Calculated properties

- GaFeTb<sub>3</sub>S<sub>7</sub> (P6<sub>3</sub>): DFT-r2SCAN isochoric heat capacity (50 K) 78 J/(mol K), isochoric heat capacity (100 K) 168 J/(mol K), isochoric heat capacity (200 K) 250 J/(mol K), isochoric heat capacity (298 K) 275 J/(mol K), isochoric heat capacity (600 K) 293 J/(mol K), isochoric heat capacity (1000 K) 296 J/(mol K)
- NH<sub>4</sub>InI<sub>3</sub> (Pmm2): r²SCAN+rVV10 energy above hull 44 meV/atom, cohesive energy 2.83 eV/atom, states at Fermi level 0.11 per eV per atom, unenhanced Sommerfeld coefficient 2.43 mJ/(mol K²), density 3.89 g/cm³, formation energy with spin-orbit coupling -0.478 eV/atom